Computed values

cubic Ga2Co3CrV2 [Pn-3m, No. 224] was studied in PBEsol+DMFT at 600 K with a fixed double counting, where its magnetic-ion character at the poorer band edge in DMFT, set to 0 if gapless or if a wide band determines the gap equals 0.00 % and its electronic heat capacity coefficient by DMFT equals 27.60 mJ/(mol K²).